compound	space group	system	theory	remark	magnetic moment [μB/atom]
tetragonal Br2 Cl4 Rb2 V1	I4/mmm	-	r²SCAN+U+rVV10	-	0.11
trigonal Ga5 K1 P6 Sn1	P3m1	-	HSE06	-	0.00
rhombohedral Ca1 F4 Ti1	R-3m	-	r²SCAN+U	the magnetic order is undecided	0.33
rhombohedral Al1 Cr3 Hf2	R-3m	-	r²SCAN	-	0.00
TmNiGe	P63/mmc	on the lattice of TmAuGe	HSE06	-	0.66
triclinic Nb2 O10 V5	P-1	-	r²SCAN	-	0.00
cubic As3 Ba4	I-43d	-	r²SCAN	-	0.00
orthorhombic Ni1 Sb1 Se1	Pmn2_1	-	r²SCAN	-	0.09
trigonal ordered Ge0.25Si0.75O2	P3_221	-	r²SCAN	-	0.00
trigonal Cr2 Fe1	P-3m1	-	LDA (VWN)	-	0.65
monoclinic UC5O6N2H2	C2/c	-	r²SCAN+rVV10	-	0.00
orthorhombic Cu2 O7 Sr4	Cmmm	-	r²SCAN+U	-	0.00